formula & symmetry & functional & average partial charge on rubidium by Bader partitioning [e] & average partial charge on titanium by Bader partitioning [e] & average partial charge on polonium by Bader partitioning [e] & average partial charge on selenium by Bader partitioning [e] \\
\hline
Rb2TiPoSe2 & C2/m & r2SCAN+rVV10 & 0.81 & 1.59 & -0.98 & -1.11 \\